DFT results

When ZnScGaZrN4 in P3m1 is calculated with AFQMC on cohesion (against r2SCAN), the AFQMC correction to the cohesive energy is 0.07 eV atom⁻¹.